## DyRh3Si2 in P6/mmm
r²SCAN results
remark: 4f levels left out
calculated band gap: 0.00 eV

## ErMoO4F in P2_1/c, Mo-on-Er antisite defect (MoEr), growth conditions most conducive to defect formation
r²SCAN with HSE06 band edges results
remark: further charges may be stable
defect formation energy ΔHD,q (q = +3, EF = EV): -5.12 eV
defect formation energy ΔHD,q (q = +2, EF = EV): -3.58 eV
defect formation energy ΔHD,q (q = +1, EF = EV): -1.09 eV
defect formation energy ΔHD,q (q = 0, EF = EV): 1.92 eV
defect formation energy ΔHD,q (q = -1, EF = EV): 6.63 eV

## InGa6Sb5As2 in R3m
PET-MAD-S 1.6 (machine-learned potential) results
lowest Γ-point phonon frequency excluding acoustic modes (imaginary reported as negative): 26.90 cm⁻¹

## La3Co4Ge4 in C2/m
r²SCAN results
La 5d orbital occupancy per atom: 2.2
La 5d-band center vs. EF (occupied states): -2.35 eV
La 4f orbital occupancy per atom: 0.2
La 4f-band center vs. EF (occupied states): -1.53 eV
Co 3d orbital occupancy per atom: 7.8
Co 3d-band center vs. EF (occupied states): -2.08 eV

## CaFeMnP2 in I-4m2
r²SCAN results
ΔEf: -0.70 eV atom⁻¹

## Ba3Mg3Sn8 in Immm
r²SCAN results
unscreened Drude plasma frequency ħω_p: 3.27 eV
minimum Drude plasma frequency over polarization directions: 2.19 eV
ħω of the lowest plasmon: 11.17 eV
percentage of solar radiation absorbed by an opaque slab: 46 %
visible transmittance T_vis at a film thickness of 10 nm: 25 %
hyperbolic window width: 0.00 eV

## Mg2Ag5Zn2 in P-6m2
r²SCAN results
CIELAB lightness: 91
a*: -1
CIE 1976 b* coordinate: 9
C* value in CIELAB color space: 9

## ScZrMn4 in F-43m
r²SCAN results
zz component of the Sc electric-field-gradient tensor in its principal axis system: -0.80 ×10²¹ V/m²
asymmetry parameter η of the Sc EFG tensor: 0.00
absolute value of eQV_zz/h at the scandium nucleus: 4.25 MHz
highest-frequency Sc NQR line: 0.910 MHz
zz component of the Zr electric-field-gradient tensor in its principal axis system: -2.69 ×10²¹ V/m²
asymmetry parameter η of the Zr EFG tensor: 0.00

## Ru2MnAl in Fm-3m
r²SCAN results
Ru 4d orbital occupancy per atom: 7.5
Ru 4d-band center vs. EF (occupied states): -2.52 eV
Mn 3d orbital occupancy per atom: 5.5
Mn 3d-band center vs. EF (occupied states): -2.67 eV
Al 3p orbital occupancy per atom: 2.2
Al 3p-band center vs. EF (occupied states): -3.44 eV

## Be2Si2P3As in C2, Sn incorporated on the Si sublattice (SnSi), 1 out of 16
vdW-DF-cx results
calculated widest band gap in the vicinity of the Fermi level: 0.942 eV
calculated E_gap (HOMO-LUMO): 0.942 eV

## AgScSe2 in P-3m1, F incorporated on the Se sublattice (FSe)
r²SCAN with HSE06 band edges results
zero-phonon line energy E_ZPL for capture of a hole by the defect with charge -1: 0.97 eV
reorganisation energy λ for hole capture by a centre of charge -1: 0.36 eV
mean phonon energy Eph for capture of a hole by the -1 charge state: 20 meV
lower-bound Huang-Rhys factor for capture of a hole by the defect with charge -1: 17.8
classical hole capture barrier from the configuration coordinate diagram (initial charge -1): 0.25 eV
vertical emission energy for radiative hole capture by the -1 state: 0.61 eV

## AuAlF6 in R-3, on the lattice of CuAlF6
SevenNet-0 (machine-learned potential) results
lowest Γ-point phonon frequency excluding acoustic modes (imaginary reported as negative): -37.89 cm⁻¹

## CrAsSe3 in Pnma
r²SCAN+rVV10 results
depth of the other spin channel's band edge below the valence band maximum: 0.25 eV
conduction band edge splitting ΔEc between spin channels: 0.15 eV

## BaCrCdH6 in P-6m2
HSE06 results
calculated band gap: 0.00 eV

## Pb2As2Po5 in P-3m1
r²SCAN+rVV10 results
orbital-resolved DOS at EF for Pb 6s (eV⁻¹ per Pb atom): 0.002
orbital-resolved DOS at EF for Pb 6p (eV⁻¹ per Pb atom): 0.001
orbital-resolved DOS at EF for As 4s (eV⁻¹ per As atom): 0.00
orbital-resolved DOS at EF for As 4p (eV⁻¹ per As atom): 0.002
orbital-resolved DOS at EF for Po 6p (eV⁻¹ per Po atom): 0.006

## Y2NiSiO6 in I4_1/acd
r²SCAN+U results
mean atomic volume: 11.9 A^3/atom